Formula & Space group & experiment & Functional & Remark & Total (electronic + ionic) dielectric constant \\
\hline
lutetium sesquioxide (Lu2O3) & R-3c, no. 167 & Lu2O3 (Ia-3): static permittivity = 12.9 (polycrystal, 298 K) & PBEsol & - & 15.0 \\
Ba3BrCl5 & Amm2, no. 38 & - & PBEsol & - & 12.3 \\
Mg2ZnSb2 & P3m1 & - & r2SCAN & - & 33.8 \\
LuSb2O4Cl & P4/mmm, no. 123 & - & PBEsol & doubtful & 32.9 \\
FeZrF6 & P-1 & - & r2SCAN+U and HSE06 & - & 6.3 \\
diindium trioxide (In2O3) & R-3, no. 148 & - & PBEsol & doubtful & 12.1 \\
tribarium diarsenate (Ba3(AsO4)2) & R-3m, no. 166 & - & r2SCAN & - & 18.5 \\
barium calcium aluminum fluoride BaCaAlF7 & P2/c, no. 13 & - & r2SCAN & - & 8.4 \\
calcium niobium gallium silicate (Ca3Ga3NbSi2O14) & P321, no. 150 & static permittivity = 17.5 (langasite type, single crystal, along a, 298 K) & r2SCAN & - & 25.0 \\
calcium gold oxide CaAu2O4 & I4_1/a, no. 88 & - & r2SCAN & - & 10.3 \\
Pd2SnO6 & C2/m & - & r2SCAN and r2SCAN+rVV10 & - & 11.7 \\
magnesium vanadium oxide Mg2V3O8 & C2/m, no. 12 & - & r2SCAN+U and HSE06 & - & 23.6 \\